First-principles data

Compound; Method; Remark; ΔE_f [eV/atom]
WC-type molybdenum phosphide; RPBE; doubtful: it includes the strain energy of another functional's geometry; -0.63